When B3 magnesium telluride (temperature: 600, carriers: electrons, doping: 19) is calculated with AMSET, without screening, in r2SCAN with spin-orbit coupling, the AMSET electron drift mobility at T = 600 K is 55 cm² V⁻¹ s⁻¹, the n-type Seebeck coefficient S (10¹⁹ cm⁻³, 600 K, AMSET) is -283 μV/K and the n-type PF_max at 600 K calculated with AMSET is 11.2 μW/(cm K²).